[r2SCAN] In3IrSr2 [P6_3/mmc, #194]: plasma frequency ωp = 3.43 eV, Fermi velocity vF (rms) = 4.97 ×10⁵ m/s, ρ0λ product = 21.5 ×10⁻¹⁶ Ω m², lowest free-carrier plasma energy = 2.83 eV, highest plasma frequency ωp in any direction = 3.69 eV, best-axis ρλ = 18.4 ×10⁻¹⁶ Ω m²
[PBEsol] InCuCa2 [P4/mmm, #123], on the lattice of Ca2AgIn: bulk resistivity × MFP, c direction = 12.60 10⁻¹⁶ Ω m²
[r2SCAN+rVV10] Sr5SeS4 [C2/m, #12], at 600 K: median free path ℓ of the phonons that carry heat = 23 nm, median group velocity vg of the heat carriers = 2.5 km s⁻¹, median relaxation time of heat-carrying phonons = 8.8 ps
[HSE06] PdNb, (100) slab, about 9 Å thick (on the ordered crystal's own axes): calculated Eg = 0.00 eV
[r2SCAN+rVV10 with HSE06 band edges] titanium monosilicide (210) on top of ScAlN2 (010) [wurtzite (10-10)] (remark: this method failed a lab check: a barrier's change between two metals on one substrate): electron injection barrier = 1.92 eV, hole injection barrier = 2.29 eV
[r2SCAN] GeSi7O16 [P3_121, #152], at 600 K: cutoff frequency for 50% of the phonon heat transport = 53 cm-1, cutoff frequency for 90% of the phonon heat transport = 243 cm-1
[r2SCAN] Sn7Ru2Ba3 [Cmmm, #65]: bare intraband plasma frequency ħω_p = 2.42 eV, lowest unscreened intraband plasma energy over electric-field directions = 1.84 eV, energy of the lowest-lying plasmon = 11.44 eV, plasmonic quality factor −ε1/ε2 at 633 nm = 0.14, solar energy absorption of an opaque layer = 44 %, visible light transmission (VLT) through a 10 nm film = 36 %
[HSE06] Ti2Sc2LiN5 [P4_1, #76]: volume per atom = 10.2 A^3/atom
[r2SCAN] DyBi2O4Cl [P4/mmm], at 300 K: cubic force at classical thermal amplitudes (% of harmonic) = 15, percentage of the inverse lifetime of heat-carrying phonons due to four-phonon collisions = 8, coherence contribution to lattice thermal conductivity in percent = 3
[r2SCAN] Pt3CuAg5 [Cmcm], (001) surface, slab: large: oxygen adsorption energy calculated with the r²SCAN functional = 1.34 eV, ΔE_OH* (r2SCAN) = 0.48 eV, atomic oxygen adsorption energy minus OH adsorption energy from the r²SCAN meta-GGA = 0.86 eV
[r2SCAN] AuZr4C2Sb [P-6m2, #187]: bare intraband plasma frequency ħω_p = 3.63 eV, lowest unscreened intraband plasma energy over electric-field directions = 2.65 eV, energy of the lowest-lying plasmon = 16.21 eV, plasmonic quality factor −ε1/ε2 at 633 nm = 0.14, solar energy absorption of an opaque layer = 43 %, visible light transmission (VLT) through a 10 nm film = 34 %
[r2SCAN+rVV10] BaN2H6Br2 [R-3m, #166]: EFG tensor eigenvalue Vzz for Br = -4.07 ×10²¹ V/m², electric field gradient asymmetry η at the bromine nucleus = 0.00, Br quadrupolar coupling magnitude = 30.4 MHz, frequency of the uppermost Br NQR line = 15.2 MHz